First-principles data

ZnSiAsP (20-1) (Cc, #9), terminated by ZnP over SiAs, from the bulk band edges by DFT (r2SCAN) -> surface ionization energy 5.32 eV
SnLa$_2$O (100) (P2$_1$/c, #14) by DFT (r2SCAN) -> surface ionization energy 2.89 eV
Al2C (P63/mmc), (11-20) surface, 9.3 Å film by MS-B86bl -> surface ionization energy 4.04 eV
AgLa$_3$SiS$_7$ (10-10) (P6$_3$, #173), terminated by S over S and La, from the bulk band edges by DFT (r2SCAN) -> surface ionization energy 5.90 eV
SrCu(OH)$_4$·H$_2$O (100) (P2/c, #13), terminated by a half layer of O over H and H, from the bulk band edges by hybrid DFT (HSE06) -> surface ionization energy 6.15 eV
PbZr3O7 (P21/m), (101) surface, ending in O over PbZr, from the bulk band edges by hybrid DFT (HSE06) -> surface ionization energy 6.19 eV
URbO$_3$Cl (001) (P2$_1$/m, #11), terminated by Cl over RbO, from the bulk band edges by DFT (r2SCAN) -> surface ionization energy 7.10 eV
In$_4$HgP$_4$S (01-120) (R3m, #160), terminated by In$_4$P$_4$S over Hg, from the bulk band edges by r2SCAN+rVV10 -> surface ionization energy 5.61 eV
IrCuSr$_3$O$_6$ (110) (C2/c, #15), terminated by Cu over O, from the bulk band edges by hybrid DFT (HSE06) -> surface ionization energy 4.52 eV
BaSrAg2P2 (P-3m1, #164), (10-11) slab, outermost layer a half layer of Sr, subsurface Ag, from the bulk band edges by r2SCAN+rVV10 -> surface ionization energy 2.30 eV
Al$_2$ZnSe$_4$ (001) (I-4, #82), terminated by a half layer of Al over 2 Se, from the bulk band edges by hybrid DFT (HSE06) -> surface ionization energy 7.82 eV
SnBa$_2$Te$_2$S$_2$ (001) (P2$_1$/m, #11), terminated by Ba over Te, from the bulk band edges by hybrid DFT (HSE06) -> surface ionization energy 3.84 eV
K$_3$HoP$_2$O$_8$ (10-1) (P2$_1$/m, #11), terminated by 3 O over K, from the bulk band edges by hybrid DFT (HSE06) (remark: 4f levels left out) -> surface ionization energy 6.46 eV
LaAs2 (P21/c), (12-1) surface, ending in La over LaAs3, from the bulk band edges by hybrid DFT (HSE06) -> surface ionization energy 3.71 eV
chalcopyrite ZnSiP$_2$ (110) (I-42d, #122) by DFT (r2SCAN) -> surface ionization energy 5.78 eV
Zr$_7$Sr$_2$O$_{16}$ (11-23) (R-3, #148), terminated by 2 O over 3 O, from the bulk band edges by DFT (r2SCAN) -> surface ionization energy 6.63 eV
Mg2SiO4 (P-3m1), (10-10) surface, ending in half a plane of Mg over 2 O, from the bulk band edges by DFT (r2SCAN) -> surface ionization energy 5.16 eV
zinc-blende AlAs (F-43m), (110) surface, 16.1 Å film by TPSS -> surface ionization energy 5.40 eV [expt.: AlAs (F-43m): surface ionisation energy 6 eV]
L-SbOF (102) (Pnma, #62), terminated by Sb over F, O (out of OF), a half layer of Sb and OF, from the bulk band edges by hybrid DFT (HSE06) -> surface ionization energy 5.67 eV
LaOS (110) (Cmce, #64), terminated by La over S, from the bulk band edges by DFT (r2SCAN) -> surface ionization energy 3.37 eV
MgCs$_3$H$_5$ (101) (I4/mcm, #140), terminated by a half layer of H over H and Cs, from the bulk band edges by DFT (r2SCAN) -> surface ionization energy 3.91 eV
NbOBr$_2$, point defect In$_{Nb}$ in a sheet, site fraction 1/8 by DFT (LDA) -> ionization potential 5.49 eV
Zn$_2$Ge$_2$AsP$_3$ (100) (C2, #5), terminated by a half layer of P over ZnGe, from the bulk band edges by hybrid DFT (HSE06) -> surface ionization energy 5.70 eV
AgInTeSe (Cc), (11-1) surface, ending in Ag over Se, from the bulk band edges by r2SCAN+rVV10 -> surface ionization energy 5.47 eV